{"formula": "BaCo2Al3", "sg": "Cmcm", "xc": "r2SCAN meta-GGA", "Fermi-level DOS projected onto Ba 5d orbitals (per eV per Ba atom)": 0.59, "Fermi-level DOS projected onto Co 3d orbitals (per eV per Co atom)": 0.79, "Fermi-level DOS projected onto Al 3p orbitals (per eV per Al atom)": 0.32}